First-principles data

1. ScMnPdPt (F-43m, no. 216): r²SCAN with spin–orbit coupling spin magnetisation 0.83 T
2. vanadia (Pnma, no. 62), vanadium-site vacancy, Wyckoff 4c, x = 0.37, y = 0.25, z = 0.02: r²SCAN+rVV10 with HSE06 band edges (remark: further charges may be stable) emission FWHM at 300 K for hole capture in charge state -1 0.59 eV
3. BeSiP2 (I-42d), P vacancy: r²SCAN with HSE06 band edges donor level (+/0) above Ev 1.10 eV, donor ionization energy (+/0) 0.78 eV, acceptor ionization energy (0/-) 1.81 eV, acceptor level (0/-) below Ec 0.06 eV
4. CaLa5Ag6 (Cmmm, no. 65): DFT (r2SCAN) bandwidth of hyperbolic dispersion 0.00 eV, interband ε2 averaged over 800–2500 nm 27
5. MnFeNi4GaSi (P4/mmm), 3 + 3 superlattice: HSEsol net magnetic moment μ 1.09 μB per atom
6. Li4HF3 (Pm-3m, no. 221): RPA@r²SCAN formation energy per atom -2.48 eV atom⁻¹
7. (1 1 1) rock-salt tin antimonide surface (Fm-3m, no. 225), half a plane of Sn termination above Sb: r²SCAN+rVV10 workfunction 4.45 eV
8. NaCl-type rubidium bromide: r²SCAN+rVV10 net magnetic moment μ 0.00 μB per atom
9. amorphous As26Ge14S60: r²SCAN+rVV10 (remark: a learned potential made the glass) harmonic heat capacity at 500 K 0.489 J g⁻¹ K⁻¹, harmonic heat capacity at 600 K 0.495 J g⁻¹ K⁻¹
10. PtSnSeS2 (C2/m, no. 12), (010)-plane biaxial strain: -0.75%: optB88-vdW V/N 25.2 Å3/atom
11. MgMnHfS4 (Imma, no. 74): DFT (r2SCAN) formation energy per atom -1.53 eV atom⁻¹
12. HgAlSbSe (R3m, no. 160): DFT (r2SCAN) formation energy per atom -0.35 eV atom⁻¹
13. 1H-CaAlSi, neutral Si-site vacancy, Si-rich regime: DFT (r2SCAN) formation energy E_f 1.88 eV
14. Ba4GdCo3O12 (Cm, no. 8): r²SCAN+U hole mass along the b-axis 1.6 m_e
15. BaxPb1−xSnO3 (x = 0.5)/BaSnxTi1−xO3 (x = 0.25) heterojunction, strained to PbSnO3 (001): a dielectric-dependent hybrid with spin–orbit coupling (remark: this method failed a lab check: barrier for electrons) ΔEc (BaSn0.25Ti0.75O3 relative to Ba0.5Pb0.5SnO3) 0.284 eV
16. NbRu(111) on an InF3(01-12) substrate, fit 2: r²SCAN+rVV10 shortest distance across the interface 2.11 Å, interfacial dipole -1.71 eV
17. nitrate of soda (R32, no. 155): MS-B86bl formation energy per atom -0.79 eV atom⁻¹ [measured: NaNO3 (R-3c): formation enthalpy = -467.9 kJ/mol (298 K)]
18. ordered YSn0.5Si0.5 (Amm2, no. 38): DFT (r2SCAN) partial DOS of Y 4d states at EF per eV and Y atom 0.68, partial DOS of Sn 5s states at EF per eV and Sn atom 0.005, partial DOS of Sn 5p states at EF per eV and Sn atom 0.19, partial DOS of Si 3p states at EF per eV and Si atom 0.18
19. cadmium(II) telluride, O interstitial migration, zinc-blende, charge state 0: RPA+ on r²SCAN's orbitals (remark: this method missed its lab check) three-dimensional diffusion barrier 0.98 eV
20. PbSi4C (Imm2), -2.4% uniaxial strain along [010]: hybrid DFT (HSE06) lowest zone-center optical phonon frequency (negative if imaginary) 61.25 cm⁻¹
21. rutile MoO2 (P42/mnm), (110) surface: DFT (r2SCAN) specific surface energy 0.92 J/m²
22. Tl2Cr2AsS6 (C2/m): DFT (r2SCAN) Vzz(Tl) -11.2 ×10²¹ V/m², asymmetry parameter of the electric field gradient at Tl 0.02, Vzz(Cr) 1.06 ×10²¹ V/m², asymmetry parameter of the electric field gradient at Cr 0.03, Cr NQCC (absolute value) 3.83 MHz, maximum chromium nuclear quadrupole resonance (NQR) frequency 1.92 MHz
23. (1 1 0) Pb2Cd4HfO8 surface (I4/mmm, no. 139): DFT (r2SCAN) (remark: perhaps lowered by a distortion) specific surface energy 0.38 J/m²
24. CaSn2Te3 (P-3m1, no. 164): rev-vdW-DF2 me* 0.16 m_e